Simulation summary

formula, space group, system, theory, median heat-carrier MFP [nm], median speed of heat-carrying phonons [km/s], median τ of heat-carrying phonons [ps]
rhombohedral Gd6MoO12, R-3, at 300 K, r2SCAN, 43, 2.7, 12
CoAlO3, R-3, at 600 K, r2SCAN+U, 26, 5.2, 4.5
rhombohedral KLaTe2, R-3m, at 300 K, r2SCAN+rVV10, 23, 1.4, 15
monoclinic SrB2O4, P2_1/c, at 300 K, r2SCAN, 33, 3.2, 11
rhombohedral ZnMn3Cr8S16, R3m, at 600 K, r2SCAN, 66, 3.1, 16
La4N2Te2S, C2/m, at 600 K, r2SCAN+rVV10, 8.5, 2.0, 5.0
orthorhombic CdBeTe2, Pmc2_1, at 600 K, r2SCAN+rVV10, 47, 1.8, 26
monoclinic ScGaAl2S6, C2/c, at 300 K, r2SCAN, 18, 3.5, 4.7
tetragonal Ba2CuO2F2, I4/mmm, at 300 K, r2SCAN, 7.9, 2.5, 3.8
cubic K4Al3Si3O12Cl, P-43n, at 600 K, r2SCAN, 8.0, 3.2, 3.6
Cs2B12Cl12, R-3, at 300 K, r2SCAN, 5.2, 1.1, 4.7
monoclinic MoTe2O7, P2_1/c, at 600 K, r2SCAN, 8.0, 1.9, 3.6